Calculated properties

PBE+U predicts that TlVOF4 (P21/c, #14) has a net magnetic moment per formula unit of 0.00 μB.
r2SCAN meta-GGA gives Zr2Te (P63/mmc, #194) a net magnetic moment per formula unit of 0.00 μB.